Calculated properties

When AlGaZr (space group Pnma) is calculated with DFT (r2SCAN), the density of states at the Fermi level is 0.17 per eV per atom.